Q: What does r2SCAN give for RuMoV14 in P4/mmm?
A: The magnetization is 0.14 T and the spin polarization at E_F is -20 %.

Task: estimate the r2SCAN result for Y2Fe2Ir3B4 in Fmmm.
Answer: elastic tensor component C44 91.6 GPa, elastic tensor component C55 111 GPa and elastic tensor component C66 58.4 GPa

Q: What does PBE0 give for a Bi substitutional on Te (Bi_Te) (site 4 of 4) in HgCd5S2Te4 in P3m1 (substituted fraction x = 1/12)?
A: The theoretical widest DOS gap near the Fermi level E_F is 0.312 eV and the theoretical HOMO-LUMO energy gap ΔE_HL is 0.000 eV.

Task: estimate the r2SCAN+U result for RhNiO4 in I4_1md.
Answer: interband part of Im ε(ω) at a photon energy of 0.5 eV 71, interband part of Im ε(ω) at a photon energy of 0.75 eV 33, interband part of Im ε(ω) at a photon energy of 1 eV 18, interband part of Im ε(ω) at a photon energy of 1.25 eV 16, interband part of Im ε(ω) at a photon energy of 1.5 eV 16 and interband part of Im ε(ω) at a photon energy of 2 eV 9.2

Task: estimate the r2SCAN with spin–orbit coupling result for NaMnO4 in P21/c.
Answer: spin splitting of the valence band 0.00 meV, spin-splitting coefficient α_VB 0.00 eV Å, magnitude of the conduction-band spin splitting 0.00 meV and linear spin-splitting coefficient of the conduction band 0.00 eV Å

Task: estimate the SevenNet-l3i5 (machine-learned potential) result for Li5PS in P4/mmm.
Answer: volume 14 Å3/atom

Task: estimate the r2SCAN result for AcFrO2 in P6_3/mmc.
Answer: theoretical band gap E_g 3.0 eV

Q: What does r2SCAN+rVV10 give for Rb2CaCd2Te4 in C2/m?
A: The theoretical minimum direct energy gap is 1.80 eV and the theoretical band gap in the presence of spin-orbit coupling is 1.62 eV.